Calculated properties

Task: estimate the r2SCAN and r2SCAN+rVV10 result for Ca₆Se₅S [C2/m, No. 12].
Answer: high-frequency dielectric constant ε∞ 5.03, ionic permittivity 5.78, refractive index 2.24, refractive index anisotropy (Δn) 0.000, below-bandgap Fresnel reflectance 0.147 and electronic polarizability αe 41.5 Å³ per formula unit

Q: What does DFT-r2SCAN give for the NaYbS₂ (101̄1) surface [R3̄m, No. 166] (outermost layer a half layer of S, subsurface a half layer of Yb, a half layer of S and Na)?
A: The magnetization integrated within the sphere around each topmost Yb atom is 0.70 μ_B.

Task: estimate the r2SCAN+rVV10 result for FrPdTe [C2/m].
Answer: DOS at the Fermi level (SOC included) 0.31 per eV per atom

Q: What does DFT-r2SCAN give for Cu₂CdGeTeS₃ [Cm, No. 8]?
A: The V/N is 22 A^3/atom.

Task: estimate the r2SCAN+rVV10 result for BaAg₂SiTe₃S [Cm, No. 8].
Answer: formation energy -0.7 eV per atom

Q: What does r2SCAN0 give for Li₂LaGaO₄ [I4̄2m, No. 121]?
A: The net spin moment is 0.0 μB per atom.

Task: estimate the DFT-r2SCAN result for V₁₈Cr₁₈Al₁₈C₁₇ [P3̄m1, No. 164] (non-spin-polarized).
Answer: theoretical density 5.20 g/cm³, atomisation energy per atom 5.11 eV per atom and D(EF) 0.617 per eV per atom

Q: What does DFT-HSE06 give for AgNpTiO₆ [P3̄1c, No. 163]?
A: The calculated bandgap is 1.9 eV.

Task: estimate the DFT-r2SCAN result for BaCoNiSb₂ [I4̄m2, No. 119] (remark: without LO-TO splitting).
Answer: highest-frequency Γ mode without LO–TO splitting 205 cm^-1

Task: estimate the r2SCAN+rVV10 with HSE06 band edges result for Ge on the Pd site in PdGeSeS₂ [C2/m, No. 12] (in the growth environment that most promotes this defect) (remark: further charges may be stable).
Answer: energy of formation for net charge +2 with the electron chemical potential at the VBM -0.11 eV, energy of formation for net charge +1 with the electron chemical potential at the VBM -0.17 eV and energy of formation for net charge 0 with the electron chemical potential at the VBM 0.49 eV

Q: What does DFT-HSE06 give for Ag₂BeSiTe₄ [I4̄2m, No. 121]?
A: The calculated smallest direct band-gap energy Eg,dir is 0.96 eV, the theoretical density is 5.61 g/cm³ and the ΔE vs. competing phases is 62 meV per atom.

Task: estimate the DFT-PBEsol result for K₂Ca₂IBr₅ [P1, No. 1].
Answer: formation energy -2.0 eV per atom

Q: What does r2SCAN+U+rVV10 give for Fr₂VCl₅F [I4mm, No. 107]?
A: The V/N is 30 A^3/atom.

Q: What does r2SCAN+rVV10 give for BaV₂O₂F₈ [P1̄, No. 2] (at 300 kelvin)?
A: The phonon thermal conductivity in the a direction inside one 100 nm grain is 1.3 W/(m K), the intragrain lattice thermal conductivity along b for a grain size of 100 nm is 1.6 W/(m K) and the single-grain lattice thermal conductivity κl (c axis, 100 nm grain) is 1.3 W/(m K).

Task: estimate the DFT-r2SCAN result for Si (at 300 kelvin).
Answer: phonon frequency below which 50% of the heat is carried 98 cm^-1 and phonon frequency below which 90% of the heat is carried 223 cm^-1

Q: What does OFR2 give for As substituting for Sn in Ti2SnN [P63/mmc] (1 in 8)?
A: The N(E) within ~0.4 eV of EF is 0.650 states/eV per atom.